Simulation summary

crystal  symmetry  theory  result
Ba₂F₂ICl  #99  SevenNet-l3i5 (machine-learned potential)  conventional cell volume 170.5 Å³; number of atoms in the cell 6
Zn₄Cd₆Hg₂Ba₃  #139  r2SCAN meta-GGA  unit cell volume 780.0 Å³; number of formula units Z 2
BaAsS₃  #14  r2SCAN+rVV10  cell volume V (Z = 4) 543.6 Å³
TaNi6In  P4/mmm  r2SCAN meta-GGA  cell volume V (Z = 1) 98.08 Å³